Calculated properties

Pt6 Si4 Ta1 (P-6m2)
functional: mBEEF
unit-cell volume: 160.4 Å³
number of formula units Z: 1
volume per atom: 14.58 Å³

Cu3 Mn1 Ni1 Pd4 (Fmm2)
functional: MACE-MPA-0 (machine-learned potential)
unit-cell volume (36 atoms): 494.5 Å³
volume per atom: 13.74 Å³

Cd2 Hg2 Mg1 S6 Zn1 (Cm)
functional: GAM
unit-cell volume (Z = 2): 611.9 Å³

Ag1 Mg1 Si2 Sr1 (I-4m2)
functional: SG4
unit-cell volume: 204.1 Å³
number of formula units Z: 2

hcp Sn
functional: r2SCAN+D3(BJ)
unit-cell volume: 52.83 Å³
number of atoms in the cell: 2

Ba5 Bi1 Ir4 O18 (P1)
functional: PBEsol
unit-cell volume: 438.5 Å³
number of atoms in the cell: 28

Hg2 P4 Pb1 Si1 (I-4)
functional: HSE06
unit-cell volume: 381.0 Å³
number of atoms in the cell: 16
volume per atom: 23.81 Å³

rock-salt YN (Fm-3m)
functional: PBEsol
unit-cell volume (Z = 4): 114.6 Å³
volume per atom: 14.32 Å³

Cd1 S1 Se1 Sn1 (Pmm2)
functional: LDA
unit-cell volume: 117.1 Å³
number of atoms in the cell: 4
volume per atom: 29.28 Å³

PdCrO2 (R-3m)
functional: MS2
unit-cell volume (hexagonal axes, Z = 3): 133.2 Å³

Cd1 Hg2 S3 Se1 Zn1 (Pm)
functional: PBEsol
unit-cell volume: 194.8 Å³
number of atoms in the cell: 8

ordered TiTa2.5Nb0.5 (I4/mmm)
functional: TM
unit-cell volume (16 atoms): 281.7 Å³

Se10 Sn4 W1 (R3m)
functional: rVV10
unit-cell volume (hexagonal axes): 1130 Å³
number of formula units Z: 3

Ca3 Se1 Si3 (Cmmm)
functional: TM
unit-cell volume: 429.7 Å³
number of atoms in the cell: 14

Al2 In1 N3 (P-3m1)
functional: PBE
unit-cell volume: 59.67 Å³
number of formula units Z: 1
volume per atom: 9.944 Å³

F6 Fe1 Hg1 Tl1 (P-31c)
functional: r2SCAN+U
unit-cell volume: 324.7 Å³
number of atoms in the cell: 18